Computed values

r²SCAN run on orthorhombic V₄SiC₂ (#63) finished: E above hull = 54 meV/atom, cohesive energy = 6.12 eV/atom, DOS at E_F = 0.53 per eV per atom, γ_bare = 8.75 mJ/(mol K²), calculated density = 5.59 g/cm³
r²SCAN+rVV10 run on monoclinic TaTi₂S₆ (#12) finished: E above hull = 10 meV/atom, cohesive energy = 5.48 eV/atom, DOS at E_F = 0.36 per eV per atom, γ_bare = 7.56 mJ/(mol K²), calculated density = 4.36 g/cm³, ΔE_f with SOC = -1.409 eV/atom
PBEsol+DMFT run on monoclinic CuPdO₂ (#12), on the lattice of PdAgO2 finished: γ_el = 1.712 mJ/(mol K²)
r²SCAN+rVV10 run on orthorhombic U₂Cs₂Te₅ (#64) finished: E above hull = 15 meV/atom, cohesive energy = 4.06 eV/atom, DOS at E_F = 0.35 per eV per atom, γ_bare = 7.47 mJ/(mol K²), calculated density = 6.83 g/cm³, ΔE_f with SOC = -1.160 eV/atom
r²SCAN+rVV10 run on monoclinic Y₄PTeSe₂ (#10) finished: E above hull = 42 meV/atom, cohesive energy = 5.52 eV/atom, DOS at E_F = 0.36 per eV per atom, γ_bare = 6.80 mJ/(mol K²), calculated density = 5.62 g/cm³, ΔE_f with SOC = -1.915 eV/atom
r²SCAN run on tetragonal Tc₂GdP₂ (#139) finished: E above hull = 22 meV/atom, cohesive energy = 5.64 eV/atom, DOS at E_F = 0.55 per eV per atom, γ_bare = 6.55 mJ/(mol K²), calculated density = 8.41 g/cm³
r²SCAN+rVV10 run on amorphous Si72Ti16Al12 oxide (remark: a learned potential made the glass) finished: phonon contribution to the entropy at 300 K = 1.78 k_B per atom, vibrational zero-point energy = 98.5 meV/atom
r²SCAN run on monoclinic CuRhNi₃ (#11) finished: E above hull = 56 meV/atom, cohesive energy = 4.60 eV/atom, DOS at E_F = 0.94 per eV per atom, γ_bare = 11.05 mJ/(mol K²), calculated density = 9.90 g/cm³